DFT results

Formula & Symmetry & Method & Fröhlich binding energy for holes [meV] & Large-polaron binding energy for electrons [meV] \\
\hline
InAlN2 & Pmc21 & r²SCAN & 109 & 41 \\
tetragonal LaVO4 & I41/amd & r²SCAN & 248 & 180 \\
calcium difluoride & Fm-3m & r²SCAN & 467 & 211 \\